At the HSE06, of the electrons alone, at long wavelengths level, tetragonal lithium lutetium oxide LiLuO₂ (No. 141) shows a birefringence Δn of 0.014 and a refraction index of 1.855.

According to r²SCAN, of the electrons alone, at long wavelengths, triclinic KCO₂(NO₃) (No. 1) has a birefringence Δn of 0.179.

According to r²SCAN, of the electrons alone, at long wavelengths, orthorhombic bismuth oxide iodide (No. 62) has a birefringence Δn of 0.184 and a refraction index of 2.650.

At the r²SCAN, of the electrons alone level, vacancy-ordered layered perovskite cesium bismuth bromide shows a birefringence Δn of 0.002 and a refraction index of 1.972.

According to r²SCAN, of the electrons alone, at long wavelengths, monoclinic LiInGe₂Se₄ (No. 12) has a birefringence Δn of 0.186 and a refraction index of 3.825.

At the r²SCAN, of the electrons alone, at long wavelengths level, NaAs4O6Br (P6/mmm) shows a birefringence Δn of 0.342 and a refraction index of 1.937.

According to r²SCAN, of the electrons alone, at long wavelengths, monoclinic cesium thallium bismuth sulfide CsTlBi₂S₄ (No. 10) has a birefringence Δn of 0.302 and a refraction index of 3.069.

At the r²SCAN, of the electrons alone, at long wavelengths level, tetragonal AgBTe₂ (No. 122) shows a birefringence Δn of 0.107 and a refraction index of 3.210.

At the r²SCAN, of the electrons alone, at long wavelengths level, rhombohedral sodium lithium aluminum fluoride NaLi₂AlF₆ (No. 148) shows a birefringence Δn of 0.006 and a refraction index of 1.372.

At the r²SCAN, of the electrons alone, at long wavelengths level, orthorhombic Na₅SbS₄Cl₂ (No. 38) shows a birefringence Δn of 0.079 and a refraction index of 1.789.

According to r²SCAN, of the electrons alone, at long wavelengths, Cd3I5Br (Pmmn) has a birefringence Δn of 0.151 and a refraction index of 2.208.

According to r²SCAN, of the electrons alone, at long wavelengths, trigonal cesium lead bismuth sulfide CsPbBiS₃ (No. 156) has a birefringence Δn of 0.580 and a refraction index of 2.872.